monoclinic SrGa2Ge2O8 (P2_1/c, No. 14) by r2SCAN → K/G 2.42, longitudinal wave speed c_L 5.03 km/s, transverse wave speed c_T 2.59 km/s, average sound velocity 2.90 km/s, T_D 353 K, κ_min 0.94 W/(m·K)
monoclinic lanthanum yttriate (P2_1/m, No. 11) by r2SCAN → K/G 2.22, longitudinal wave speed c_L 5.29 km/s, transverse wave speed c_T 2.81 km/s, average sound velocity 3.14 km/s, T_D 352 K, κ_min 0.86 W/(m·K)